HSE06 run on corundum (Al2O3), Cu–La defect pair (Cu_i–La_Al) (remark: the host may rearrange around La_Al–Cu_i(-1)) finished: net spin moment (charge -1) = 0 μB
HSE06 run on β-Si3N4 (P63/m, hexagonal), P–Hf defect pair (P_Si–Hf_Si) (remark: some electrons of Hf_Si–P_Si(-5) may be the host's own; Hf_Si–P_Si(-5) may not be converged) finished: net spin moment (charge -5) = 0 μB
HSE06 run on monoclinic HfO2 (P21/c), Ca on Hf's site next to Lu on Hf's site (remark: the host may rearrange around Ca_Hf–Lu_Hf(+1)) finished: net spin moment (charge +1) = 2 μB
HSE06 run on zinc-blende InP (F-43m, cubic), Be substituting for In (Be_In) finished: net spin moment (charge -1) = 0 μB
HSE06 run on InGaZnO4 (P2/m, monoclinic), vacancy–N defect pair (V_Zn–N_O), alloy with ordered site occupancy (remark: N_O–v_Zn(+2) can rearrange into a lower defect; the host may rearrange around N_O–v_Zn(+2); N_O–v_Zn can rearrange into a lower defect) finished: net spin moment (charge +2) = 1 μB
HSE06 run on monoclinic ZrO2, N–N defect pair (N_O–N_O) finished: net spin moment (charge +4) = 0 μB, net spin moment (charge +3) = 1 μB, net spin moment (charge +1) = 1 μB, net spin moment (charge -2) = 0 μB
HSE06 run on CuAu-I ordered InGaAs2 (P-4m2), Si on In's site next to a vacancy of In, an ordered alloy (remark: another spin is within 0.1 eV) finished: net spin moment (charge 0) = 2 μB
HSE06 run on w-AlN, Ga–C defect pair (Ga_Al–C_N) (remark: C_N–Ga_Al(+5) may not be converged) finished: net spin moment (charge +5) = 0 μB